First-principles data

Na2Cu(CO3)2·3H2O (space group P21/c, no. 14) by r2SCAN+rVV10 shifted to the HSE06 gap -> static refractive index n(0) 1.53, high-frequency dielectric constant ε∞ 2.33, RI at 589 nm 1.54, birefringence in the long-wavelength limit 0.080, birefringence Δn at 589 nm 0.087, reciprocal dispersive power 44 [experimental value: refractive index 1.53 (chalconatronite, at 589 nm)]
La3ZnIn2 (space group P4/mmm) by r2SCAN meta-GGA -> compression modulus 49 GPa
CuZn4 (space group I4/m) by r2SCAN meta-GGA -> Cu 3d projected DOS at the Fermi level (states/eV per Cu atom) 0.084, Zn 3d projected DOS at the Fermi level (states/eV per Zn atom) 0.008
perovskite CaSnO3 by DD-PBE0 -> calculated direct gap Eg,dir 5.068 eV
amorphous Ga0.8Nb0.2O1.7/4H-SiC by r2SCAN meta-GGA (remark: a learned potential made the glass) -> density ρ of the insulating film 4.458 g/cc, optical dielectric constant of the insulator 3.368
Sr2AlWO6 (space group I4/mmm) by r2SCAN+U shifted to the HSE06 gap -> no(589 nm) 2.20, refractive index nc at 589 nm 2.23
C14 Laves phase ThTc2 by r2SCAN meta-GGA -> plasma frequency ωp 3.72 eV, root-mean-square Fermi velocity 3.76 ×10⁵ m/s, resistivity–mean free path product (ρλ) 14.0 ×10⁻¹⁶ Ω m², minimum plasma frequency 2.46 eV, maximum plasma energy ħω_p 4.22 eV, ρλ product along the best axis 11.3 ×10⁻¹⁶ Ω m²
L10 VIr (space group P4/mmm) by r2SCAN meta-GGA -> number of electrons in occupied 3d states per V atom 3.8, vanadium 3d band centre (filled states only, Fermi level at zero) -2.22 eV, number of electrons in occupied 5d states per Ir atom 7.9, iridium 5d band centre (filled states only, Fermi level at zero) -3.56 eV
Ag2CdGeS4 (space group Pmn21) by r2SCAN meta-GGA -> number of electrons in occupied 4p states per Ge atom 2.2, number of electrons in occupied 3p states per S atom 4.8, occupied S 3p band center relative to the valence band maximum -3.07 eV
KNbO3/K0.5Ag0.5NbO3 heterojunction, coherently strained to (001)-oriented AgTaO3 by a dielectric-dependent hybrid + SOC (remark: this method failed a lab check: barrier for electrons) -> conduction band offset (K0.5Ag0.5NbO3 relative to KNbO3) 0.120 eV
In8Bi3 (space group C2/m) by r2SCAN+rVV10 -> unscreened Drude plasma energy 6.88 eV, minimum unscreened plasma energy over polarizations 6.69 eV, first (lowest) plasmon energy 11.20 eV, plasmonic FOM (−Re ε/Im ε) at 633 nm 0.96, total solar absorptance of an opaque surface 18 %, luminous transmittance T_lum for a 10 nm thin film 12 %
Pb2PtHfSn2O12 (010) (space group P2/c, no. 13) by r2SCAN meta-GGA -> E_vac − E_VBM 6.76 eV
WC-type MoP (10-10)/orthorhombic ScAlN2 (010) [wurtzite (10-10)] by r2SCAN+rVV10 (remark: this method failed a lab check: work of separation) -> interface separation energy 1.78 J/m²
MnFe2Pt (space group I4/mmm, no. 139) by DFT (PBEsol) (remark: not the ground state) -> lowest optical-branch frequency at the BZ center (negative for an imaginary mode) 144.2 cm⁻¹
KAuF4 (space group I4/mcm, no. 140) by DFT (PBEsol) -> lowest optical-branch frequency at the BZ center (negative for an imaginary mode) 48.26 cm⁻¹
cubic AlP (100)/cubic GaP (100), fit 2 by r2SCAN+rVV10 -> minimum distance across the interface 2.35 angstrom, interface dipole potential step -0.01 eV
Cs2Na2ThO4 (space group C2/m) by r2SCAN meta-GGA -> C44 30.0 GPa, C55 9.5 GPa, C66 13.4 GPa, C15 -4.9 GPa, C25 -2.3 GPa, C35 6.0 GPa
TiCoRuZn (space group P4mm, no. 99) by r2SCAN meta-GGA -> maximum spin moment within an atomic sphere 1.23 μB
SrCu5Ge2 (space group Immm, no. 71) by r2SCAN meta-GGA -> N(EF) 0.36 per eV per atom
Ca2Ni21B6 (space group Fm-3m, no. 225) by r2SCAN meta-GGA -> d ln M/d ln V 5.75, bulk modulus 199 GPa
Dy8CoGa3 (space group P63mc) by r2SCAN meta-GGA -> number of electrons in occupied 5d states per Dy atom 2.1, occupied Dy 5d band center relative to the valence band maximum -1.66 eV, number of electrons in occupied 3d states per Co atom 7.9, occupied Co 3d band center relative to the valence band maximum -1.73 eV, number of electrons in occupied 4s states per Ga atom 1.2, occupied Ga 4s band center relative to the valence band maximum -6.41 eV
Cu2SiSe3 (space group Cc, no. 9), point defect Cu(i), under the most favorable growth conditions for the defect by r2SCAN with HSE06 band edges (remark: further charges may be stable) -> energy of formation for net charge +1 with the electron chemical potential at the VBM 0.62 eV, energy of formation for net charge 0 with the electron chemical potential at the VBM 1.86 eV, energy of formation for net charge -1 with the electron chemical potential at the VBM 3.08 eV
uvarovite (Ca3Cr2Si3O12) by r2SCAN+U -> per-axis rms displacement of Ca atoms from equilibrium at 298 K 0.071 angstrom, per-axis rms displacement of Cr atoms from equilibrium at 298 K 0.054 angstrom, per-axis rms displacement of Si atoms from equilibrium at 298 K 0.055 angstrom, per-axis rms displacement of O atoms from equilibrium at 298 K 0.068 angstrom
C (space group Fd-3m), Sn on C's site next to interstitial H by r2SCAN meta-GGA -> binding energy Eb for Sn(C)⁰ + H(i)¹⁺ -> (Sn(C)-H(i))¹⁺ (energy released on pairing) 0.95 eV, binding energy Eb for Sn(C)⁰ + H(i)⁰ -> (Sn(C)-H(i))⁰ (energy released on pairing) -0.27 eV, binding energy Eb for Sn(C)⁰ + H(i)¹⁻ -> (Sn(C)-H(i))¹⁻ (energy released on pairing) -0.15 eV
AgMg2AlTe4 (space group I-42m, no. 121) by r2SCAN+rVV10 -> electron DOS effective mass 0.18 m0, effective DOS Nc (T = 300 K) 1.9e+18 cm^-3, CB1–CB2 separation 0.25 eV, hole effective mass 0.97 m0, mdh* 1.2 m0, effective density of states for holes at T = 300 K 3.4e+19 cm^-3
AlAsSe3 (space group C2/m) by r2SCAN+rVV10 -> electron effective mass 0.29 m0
Zr4TiFe5 (space group P4/mmm) by r2SCAN + SOC -> spin magnetization 0.29 T
C3H2AgN3O3 (space group P21/c) by r2SCAN+rVV10 -> number of electrons in occupied 2p states per N atom 3.2, occupied N 2p band center relative to the valence band maximum -5.60 eV, number of electrons in occupied 1s states per H atom 0.5, occupied H 1s band center relative to the valence band maximum -8.16 eV
Cs2HfI6 (space group Fm-3m, no. 225) by r2SCAN and r2SCAN+rVV10 -> ε(0) 7.3
NiAu2Si (space group I-4m2, no. 119) by PET-OMat-S (machine-learned potential) -> lowest optical-branch frequency at the BZ center (negative for an imaginary mode) -110.7 cm⁻¹
FePtSb6 (space group C2/m), temperature: 300, grain: 50 by Boltzmann equation in the hybrid HSE06 (remark: k-mesh untested) -> direction-averaged lattice thermal conductivity κ_lat at 300 K from the HSE06 phonon BTE 13.72 W/(m·K), lattice contribution to the thermal conductivity at 300 K, minimized over direction (Boltzmann equation, HSE06 hybrid functional) 13.13 W/(m·K), max/min LTC anisotropy at 300 K (DFT-HSE06 + BTE) 1.11, κl,avg (HSE06, T = 300 K, grain size 50 nm) 3.5 W/(m·K)
MnPt6Sb (space group P4/mmm) by r2SCAN meta-GGA (remark: metallic, and in good metals electrons carry most of the heat) -> bulk modulus divided by modulus of rigidity 3.30, P-wave velocity VP 4.16 km s⁻¹, transverse elastic wave velocity vt 1.93 km s⁻¹, Debye-averaged speed of sound 2.17 km s⁻¹, Debye temperature 258 K, glass limit of κ_lat 0.71 W/(m·K)